Simulation summary

Calculations on CsPt2Te3 (R-3m) with r2SCAN+rVV10 yield a volume per atom of 32.5 A^3/atom.

With HSE06 hybrid DFT, we obtain for BaHfF6 (Cmme) (remark: doubtful: two programs disagree under PBEsol) a volume per atom of 14.9 A^3/atom.